First-principles data

SnCd7BeSi7As12P4 (space group #1) by B3LYP → unit cell volume 770.9 Å³, number of formula units Z 1
Ga3Pd12Nb (space group #123) by r²SCAN → unit cell volume (16 atoms) 237.3 Å³
RbCsGeBr3Cl (space group #107) by HISS → unit cell volume 524.1 Å³, number of atoms in the cell 14, volume per atom 37.43 Å³
ferroelectric LN by N12 → unit cell volume (hexagonal axes, 30 atoms) 311.9 Å³, volume per atom 10.40 Å³
rhombohedral gallium trifluoride by PBEsol → unit cell volume (hexagonal axes, 24 atoms) 283.9 Å³, volume per atom 11.83 Å³
Bi3In3Ca2 (space group #47) by r2SCAN+rVV10 → unit cell volume (8 atoms) 225.8 Å³, volume per atom 28.22 Å³
ZnSiN2 (zinc silicon nitride) (space group #187) by PBE+D3(BJ) → unit cell volume 46.19 Å³, number of atoms in the cell 4
InMn4Nb (space group #216) by HSE12s → unit cell volume (Z = 4) 450.2 Å³
Sb2TiAlO6 (space group #25) by PBEsol → unit cell volume (10 atoms) 121.1 Å³
Ni17Y2 (space group #166) by r²SCAN → unit cell volume (hexagonal axes) 698.8 Å³, number of formula units Z 3
Sn7PdSr16O32 (space group #10) by r2SCANh → unit cell volume 818.7 Å³, number of formula units Z 1, volume per atom 14.62 Å³
KICl2 (space group C2/c) by LDA → unit cell volume (Z = 4) 541.1 Å³, volume per atom 33.82 Å³
ZrPt2S3Se3 (space group P3m1) by SCAN+rVV10 → unit cell volume (Z = 1) 189.3 Å³
Nb2TaBaO6 (space group #8) by PBE → unit cell volume (Z = 2) 293.2 Å³, volume per atom 14.66 Å³
ZnCd2S2Se (space group #119) by MACE-MPA-0 (machine-learned potential) → unit cell volume 302.4 Å³, number of atoms in the cell 12
Ga2Cu2SSe3 (space group #5) by optPBE-vdW → unit cell volume 353.8 Å³, number of formula units Z 2, volume per atom 22.11 Å³
FeB (iron monoboride) (space group #187) by r²SCAN → unit cell volume 16.04 Å³, number of atoms in the cell 2, volume per atom 8.018 Å³
Janus SnSSe (space group #156) by optB88-vdW → unit cell volume (3 atoms) 76.32 Å³
FeMnO3 (space group #12) by r2SCAN+U → unit cell volume (20 atoms) 226.0 Å³
Be2IrRe (space group #225) by r²SCAN → unit cell volume (Z = 4) 179.0 Å³
PtLa2Se (space group #123) by PBEsol → unit cell volume 108.4 Å³, number of atoms in the cell 4
SnPdFe2 (space group #139) by r²SCAN → unit cell volume (8 atoms) 120.1 Å³
PbCs2Te2 (space group #72) by HSE06 → unit cell volume (20 atoms) 1040 Å³
MoSi (space group Pnma) by PET-OMAD-S (machine-learned potential) → unit cell volume (8 atoms) 117.5 Å³, volume per atom 14.69 Å³